r2SCAN gives Au$_4$ZrMg (C2/m) a cell volume of 218.4 Å³, a number of atoms in the cell of 12 and a volume per atom of 18.20 Å³.
PBE gives rhombohedral Au5Nd3Ni (R-3, #148) a unit cell volume (hexagonal axes) of 1210 Å³, a number of atoms in the cell of 54 and a volume per atom of 22.40 Å³.
r2SCAN predicts that GaScLa$_2$ (P2$_1$/m) has a unit-cell volume of 221.8 Å³ and a number of formula units Z of 2.
PBEsol gives AlPd$_8$Fe$_2$ (C2/m) a volume of the unit cell (Z = 2) of 308.7 Å³.
PET-MAD-S 1.6+D3(BJ) (machine-learned potential) gives magnesium metagermanate ilmenite a unit-cell volume (hexagonal axes, 30 atoms) of 288.4 Å³.
r2SCAN gives Na2Cu2ZnTe3 (P63mc) a conventional cell volume (Z = 2) of 403.2 Å³.
r2SCAN gives LiCuAl2 (Fm-3m) a volume of the unit cell of 214.2 Å³ and a number of atoms in the cell of 16.
SevenNet-l3i5 (machine-learned potential) gives high tridymite (silicon(IV) oxide) a unit cell volume (12 atoms) of 207.5 Å³.